Computed values

formula & space group & functional & computed band gap [eV] \\
\hline
Mg3FePt12 & P4/mmm & r²SCAN & 0.00 \\
Cr3NbHf2N6 & P3m1 & TM & 0.00 \\
Na4Ga3Ge3O12Cl & P-43n & r²SCAN & 4.28 \\
Ti6C2O & P42/mnm & PBEsol+DMFT & 0.00 \\